Calculated properties

| Compound | Symmetry | Functional | Result |
|---|---|---|---|
| Sn₂Cu₂Ir₃Zr₃Sc₂Sb₃ | No. 160 | r2SCANh | cell volume (hexagonal axes, 45 atoms) 923.4 Å³ |
| Ga2Al2B3As7 | I-4m2 | GGA-PBEsol | cell volume 518.4 Å³; number of formula units Z 2 |